DFT results

| Compound | Space group | Theory | Result |
|---|---|---|---|
| La3Pd4P4 | Immm | r²SCAN | volume of the unit cell 430.5 Å³; number of atoms in the cell 22; volume per atom 19.57 Å³ |
| TiPt2Al | Fm-3m | GGA-PBEsol | cell volume 240.0 Å³; number of atoms in the cell 16 |
| BaSrNb2O6 | Fm-3m | GGA-PBEsol | cell volume 531.4 Å³; number of formula units Z 4 |
| Zn4P6N12S | I-43m | PET-OMat-S (machine-learned potential) | volume of the conventional unit cell 560.5 Å³; number of atoms in the cell 46 |
| Cu3Sc5S4 | R-3m | r²SCAN | cell volume (hexagonal axes, 36 atoms) 621.0 Å³; volume per atom 17.25 Å³ |
| AgBeAuO4 | P4/nmm | r2SCAN+rVV10 | unit cell volume (28 atoms) 333.8 Å³ |
| Al4P2AsSb | Pmm2 | LDA | unit cell volume (8 atoms) 179.7 Å³ |
| VAs | P63/mmc | r²SCAN | unit-cell volume 60.37 Å³; number of formula units Z 2 |